First-principles data

Formula & Symmetry & Method & Result \\
\hline
Mn3PSe8 & R-3m & r²SCAN+rVV10 & rms displacement along one axis at 298 K (Mn) 0.096 Å; rms displacement along one axis at 298 K (P) 0.099 Å; rms displacement along one axis at 298 K (Se) 0.101 Å \\
(HNO3)(XeF2) & Pnma & r²SCAN+rVV10 & rms displacement along one axis at 298 K (Xe) 0.160 Å; rms displacement along one axis at 298 K (N) 0.165 Å; rms displacement along one axis at 298 K (H) 0.213 Å; rms displacement along one axis at 298 K (O) 0.198 Å; rms displacement along one axis at 298 K (F) 0.191 Å \\
K2NiAs2 & Cmcm, orthorhombic & r²SCAN+rVV10 & rms displacement along one axis at 298 K (K) 0.153 Å; rms displacement along one axis at 298 K (Ni) 0.128 Å; rms displacement along one axis at 298 K (As) 0.127 Å \\
AlSiAsSe & P3m1, trigonal & r²SCAN+rVV10 & rms displacement along one axis at 298 K (Al) 0.108 Å; rms displacement along one axis at 298 K (Si) 0.103 Å; rms displacement along one axis at 298 K (As) 0.103 Å; rms displacement along one axis at 298 K (Se) 0.107 Å \\
ZnGaSnSb3 & Imm2, orthorhombic & r²SCAN+rVV10 & rms displacement along one axis at 298 K (Zn) 0.125 Å; rms displacement along one axis at 298 K (Ga) 0.115 Å; rms displacement along one axis at 298 K (Sn) 0.111 Å; rms displacement along one axis at 298 K (Sb) 0.108 Å \\
BaFe(SeO4)2 & P-1, triclinic & r²SCAN+U & rms displacement along one axis at 298 K (Ba) 0.109 Å; rms displacement along one axis at 298 K (Fe) 0.092 Å; rms displacement along one axis at 298 K (Se) 0.086 Å; rms displacement along one axis at 298 K (O) 0.114 Å \\
Au3O4 & P2_1/c, monoclinic & DFT (r2SCAN) & rms displacement along one axis at 298 K (Au) 0.080 Å; rms displacement along one axis at 298 K (O) 0.096 Å \\
MgInSb & Pnma, orthorhombic & r²SCAN+rVV10 & rms displacement along one axis at 298 K (Mg) 0.143 Å; rms displacement along one axis at 298 K (In) 0.173 Å; rms displacement along one axis at 298 K (Sb) 0.127 Å \\
Ba(OCN)I & Pnma & DFT (r2SCAN) & rms displacement along one axis at 298 K (Ba) 0.118 Å; rms displacement along one axis at 298 K (C) 0.125 Å; rms displacement along one axis at 298 K (O) 0.147 Å; rms displacement along one axis at 298 K (N) 0.140 Å; rms displacement along one axis at 298 K (I) 0.132 Å \\
BaTi3(BO3)4 & C2, monoclinic & r²SCAN+U & rms displacement along one axis at 298 K (Ba) 0.086 Å; rms displacement along one axis at 298 K (Ti) 0.068 Å; rms displacement along one axis at 298 K (B) 0.074 Å; rms displacement along one axis at 298 K (O) 0.088 Å \\
K2PbO3 & Pnma, orthorhombic & DFT (r2SCAN) & rms displacement along one axis at 298 K (K) 0.133 Å; rms displacement along one axis at 298 K (Pb) 0.094 Å; rms displacement along one axis at 298 K (O) 0.128 Å \\
Li3SbS3 & Pna2_1, orthorhombic & DFT (r2SCAN) & rms displacement along one axis at 298 K (Li) 0.165 Å; rms displacement along one axis at 298 K (Sb) 0.113 Å; rms displacement along one axis at 298 K (S) 0.121 Å \\
NiGe3P4 & I-42m & DFT (r2SCAN) & rms displacement along one axis at 298 K (Ni) 0.077 Å; rms displacement along one axis at 298 K (Ge) 0.079 Å; rms displacement along one axis at 298 K (P) 0.079 Å \\
Ba2SeF2 & I4/mmm & r²SCAN+rVV10 & rms displacement along one axis at 298 K (Ba) 0.100 Å; rms displacement along one axis at 298 K (Se) 0.109 Å; rms displacement along one axis at 298 K (F) 0.113 Å \\
AgAlSe2 & P42/m & r²SCAN+rVV10 & rms displacement along one axis at 298 K (Ag) 0.234 Å; rms displacement along one axis at 298 K (Al) 0.154 Å; rms displacement along one axis at 298 K (Se) 0.156 Å \\
LiBr·H2O & Cmcm, orthorhombic & DFT (r2SCAN) & rms displacement along one axis at 298 K (Li) 0.192 Å; rms displacement along one axis at 298 K (O) 0.138 Å; rms displacement along one axis at 298 K (H) 0.203 Å; rms displacement along one axis at 298 K (Br) 0.137 Å \\
InGaAl2O6 & C2/c, monoclinic & DFT (r2SCAN) & rms displacement along one axis at 298 K (In) 0.080 Å; rms displacement along one axis at 298 K (Ga) 0.071 Å; rms displacement along one axis at 298 K (Al) 0.066 Å; rms displacement along one axis at 298 K (O) 0.079 Å \\
MgMnGe2O6 & C2/c, monoclinic & r²SCAN+U & rms displacement along one axis at 298 K (Mg) 0.074 Å; rms displacement along one axis at 298 K (Mn) 0.081 Å; rms displacement along one axis at 298 K (Ge) 0.064 Å; rms displacement along one axis at 298 K (O) 0.080 Å \\
SrP2O6 & P2_1/c, monoclinic & DFT (r2SCAN) & rms displacement along one axis at 298 K (Sr) 0.096 Å; rms displacement along one axis at 298 K (P) 0.090 Å; rms displacement along one axis at 298 K (O) 0.116 Å \\
ZrNi2Si2 & I4/mmm, tetragonal & DFT (r2SCAN) & rms displacement along one axis at 298 K (Zr) 0.067 Å; rms displacement along one axis at 298 K (Ni) 0.070 Å; rms displacement along one axis at 298 K (Si) 0.067 Å \\